Calculated properties

trigonal Ga3NPSb (P3m1) by PET-MAD-S 1.6 (machine-learned potential) -> unit cell volume 118.4 Å³, number of formula units Z 1, volume per atom 19.73 Å³
galena (PbS) (Fm-3m) by TPSS -> unit cell volume 213.5 Å³, number of atoms in the cell 8, volume per atom 26.68 Å³
monoclinic InSeBr (P21/m) by rev-vdW-DF2 -> unit cell volume (Z = 2) 170.6 Å³, volume per atom 28.43 Å³
hexagonal Ti4InSnC2 (P-6m2) by PBEsol -> volume of the unit cell 116.8 Å³, number of atoms in the cell 8
CaCd2P2 (P-3m1) by r2SCAN -> conventional cell volume (Z = 1) 112.2 Å³, volume per atom 22.43 Å³
monoclinic Ga2PAs (C2/m) by revPBE -> volume of the unit cell 378.9 Å³, number of atoms in the cell 16, volume per atom 23.68 Å³
tetragonal ZrWTe8 (P422) by PET-OMat-S (machine-learned potential) -> unit cell volume 303.3 Å³, number of formula units Z 1
trigonal Ga3NAs2 (P3m1) by PET-MAD-S 1.6 (machine-learned potential) -> unit cell volume (Z = 1) 112.8 Å³
trigonal SrMn2F6 (P-31m) by r²SCAN+U+rVV10 -> unit-cell volume 135.5 Å³, number of formula units Z 1
Na2Sn3S4 (R-3m) by r²SCAN+rVV10 -> volume of the unit cell (hexagonal axes) 636.7 Å³, number of formula units Z 3
monoclinic TaNb2Ni2Al7 (Cm) by PBEsol -> unit cell volume (Z = 2) 358.0 Å³
tetragonal Ti4Fe5Al (P4/mmm) by PBEsol -> unit-cell volume (Z = 1) 122.1 Å³, volume per atom 12.21 Å³